Computed values

Calculations on Rh4CuGe2 (R-3m) with DFT (r2SCAN) yield an average net Bader charge per Rh atom of -0.32 e, an average net Bader charge per Cu atom of 0.26 e and an average net Bader charge per Ge atom of 0.50 e.

Calculations on Au2Sb (Cmcm) with DFT (r2SCAN) yield an average net Bader charge per Au atom of -0.31 e and an average net Bader charge per Sb atom of 0.62 e.